First-principles data

Crystal & Symmetry & Theory & Electronic specific heat coefficient γ calculated with r2SCAN [mJ/(mol K²)] \\
\hline
IrCa$_{3}$Si$_{3}$ & Cmcm, no. 63 & r2SCAN with the coupling to phonons & 9.38 \\
Zn$_{2}$MgBa & Pnma, no. 62 & r2SCAN with the coupling to phonons & 6.84 \\